DFT results

rhombohedral Co3PtCu [R3m], under 10 GPa by PBEsol+DMFT -> electronic specific heat coefficient Cel/T 76.00 mJ/(mol K²)
rhombohedral TiCoSi4 [R-3m], (11-20)-oriented surface, t_film = 3.6 Å by PBEsol+DMFT -> electronic specific heat coefficient Cel/T 10.278 mJ/(mol K²)
orthorhombic CrCo5 [Amm2] by PBEsol+DMFT -> electronic specific heat coefficient Cel/T 40.182 mJ/(mol K²)
hexagonal Hf3Ti3Ge2Si [P-62m] by PBEsol+DMFT -> electronic specific heat coefficient Cel/T 11.610 mJ/(mol K²)